DFT (r2SCAN) predicts that V substituting for Mn in MnRhCoGa [F-43m] (1 in 8) (remark: doubtful) has a N(E) within ~0.4 eV of E_F of 0.470 states/eV per atom, a spin polarisation of the electronic states near the Fermi level of 14.36 %, a cell spin magnetic moment of 32.26 μ_B and a maximum spin magnetic moment on a single atom of 3.549 μ_B.
r2SCAN+SOC gives neutral interstitial nitrogen in CaAu10Cu2 [P-1, #2] (26-atom host supercell) a N(E) within ~0.4 eV of E_F of 0.302 states/eV per atom.
DFT (r2SCAN) predicts that Sc3PtNi2 [P4/mmm, #123] has a N(E) within ~0.4 eV of E_F of 0.617 states/eV per atom.
HISS gives a cobalt substitutional on rhodium in Rh2In9 [P21/c, #14] (1 of 8 replaced) a N(E) within ~0.4 eV of E_F of 0.250 states/eV per atom.
DFT-PBEsol gives YCu2Ni2In [P-4m2, #115] (superlattice, 2/2 stacking) a N(E) within ~0.4 eV of E_F of 0.642 states/eV per atom.
DFT (r2SCAN) predicts that Ni5Co2SiGe3 [P3m1] (+5.4% shear strain between [1-100] and [11-20]) has a N(E) within ~0.4 eV of E_F of 0.641 states/eV per atom, a strain-induced change in total energy of 6.768 meV/atom and a tangential stress of 3.394 GPa.
HSEsol predicts that neutral interstitial scandium in Sc3ZnAl3Ge2 [P31m, #157] (27-atom host supercell) has a N(E) within ~0.4 eV of E_F of 0.405 states/eV per atom.
HSE12s predicts that a neutral vacant nickel site (5-fold site) in MgLa2Ni3Sb4 [P-4m2, #115] (30-atom host supercell) has a N(E) within ~0.4 eV of E_F of 0.286 states/eV per atom.
DFT-PBEsol predicts that a neutral palladium antisite on the indium site (next to 1 Al, 5 In and 8 Pd) in ordered PdIn0.75Al0.25 [P4/mmm, #123] (32-atom host supercell) has a N(E) within ~0.4 eV of E_F of 0.363 states/eV per atom.
optB88-vdW predicts that NiV2S4 [P-1, #2] has a N(E) within ~0.4 eV of E_F of 0.720 states/eV per atom.
rVV10 predicts that NbW3S8 [C2/m, #12] has a N(E) within ~0.4 eV of E_F of 0.444 states/eV per atom, a G_VRH of 30.91 GPa, an E_VRH of 76.89 GPa, a maximum zone-centre vibrational frequency of the computational cell of 375.1 cm⁻¹ and a ν_VRH of 0.244.
hybrid DFT (HSE06) gives ordered Mg0.5Zn0.5 [Cmmm, #65] (remark: doubtful: the k-mesh, or the interpolation on it, may be too coarse) a N(E) within ~0.4 eV of E_F of 0.282 states/eV per atom.